Computed values

When B4 MgSe is calculated with r²SCAN+rVV10, the conventional cell volume is 104.1 Å³ and the number of atoms in the cell is 4.

When monoclinic Ru2As3Bi in Pm is calculated with PET-OMAD-S (machine-learned potential), the volume of the unit cell (6 atoms) is 110.2 Å³.

We ran r²SCAN on monoclinic TiTa3C in Pm and found that its unit cell volume is 307.8 Å³ and its number of formula units Z is 4.

When InCu2Sb in P21/m is calculated with PBEsol, the cell volume is 141.7 Å³, the number of atoms in the cell is 8 and the volume per atom is 17.71 Å³.

When tetragonal Rb2MnCl4F2 in I4/mmm is calculated with r²SCAN+U+rVV10, the unit cell volume (Z = 2) is 427.0 Å³.

We ran r²SCAN on cubic Co3PtMn4 in Im-3m and found that its volume of the conventional unit cell (Z = 2) is 200.0 Å³.

When tetragonal In2VF4 in I4/mmm is calculated with r²SCAN+U, the volume of the conventional unit cell (Z = 2) is 236.5 Å³ and the volume per atom is 16.89 Å³.

We ran r²SCAN+rVV10 on trigonal V2WSe4S2 in P3m1 and found that its conventional cell volume is 181.9 Å³ and its number of atoms in the cell is 9.

When cubic Sr2ZrTiO6 in Fm-3m is calculated with MACE-MPA-0 (machine-learned potential), the cell volume is 538.5 Å³ and the number of formula units Z is 4.

When NbNi2Pt8 in C2/m is calculated with r²SCAN, the unit-cell volume (22 atoms) is 324.7 Å³ and the volume per atom is 14.76 Å³.

When monoclinic BaSc2Si3O10 in P2_1/m is calculated with r²SCAN, the volume of the conventional unit cell is 398.1 Å³ and the number of formula units Z is 2.

When NbFeSb half-Heusler is calculated with PET-OMat-S (machine-learned potential), the volume of the unit cell (Z = 4) is 211.8 Å³ and the volume per atom is 17.65 Å³.

When scheelite-type BaWO4 in I41/a is calculated with r²SCAN+rVV10, the cell volume (Z = 4) is 397.0 Å³.

When tetragonal NaScBi in I4/mmm is calculated with r²SCAN+rVV10, the volume of the conventional unit cell is 343.6 Å³, the number of formula units Z is 4 and the volume per atom is 28.63 Å³.

When orthorhombic In2GeS in Pmn2_1 is calculated with r²SCAN, the unit cell volume (8 atoms) is 223.6 Å³.

We ran r²SCAN+rVV10 on monoclinic GaNb2Te4 in P2_1/c and found that its volume of the conventional unit cell (28 atoms) is 740.6 Å³.

When trigonal Zr3NbAl2N2 in P3m1 is calculated with PET-MAD-S 1.6 (machine-learned potential), the volume of the unit cell (Z = 1) is 126.7 Å³.

We ran PBE+D3 on YbAs in Fm-3m and found that its unit cell volume (8 atoms) is 186.4 Å³.

We ran HSE06 on rhombohedral BaRh2In in R-3m and found that its cell volume (hexagonal axes, Z = 3) is 309.8 Å³ and its volume per atom is 25.82 Å³.

When hexagonal Mn3S2Te in P6_3mc is calculated with PBEsol, the cell volume V is 285.2 Å³, the number of formula units Z is 2 and the volume per atom is 23.76 Å³.

When hexagonal Mg2Cl3Br in P-6m2 is calculated with PBEsol, the unit-cell volume is 158.4 Å³, the number of formula units Z is 1 and the volume per atom is 26.40 Å³.

We ran PET-OMat-S (machine-learned potential) on In2AlSb3 in C222 and found that its unit cell volume (24 atoms) is 822.4 Å³ and its volume per atom is 34.27 Å³.

We ran SevenNet-l3i5 (machine-learned potential) on Rb3CrS4 in I-43m and found that its unit cell volume is 506.6 Å³, its number of formula units Z is 2 and its volume per atom is 31.66 Å³.

When tetragonal ordered BaPtCd0.5Zn0.5 in P-4m2 is calculated with r²SCAN, the unit cell volume (6 atoms) is 158.0 Å³.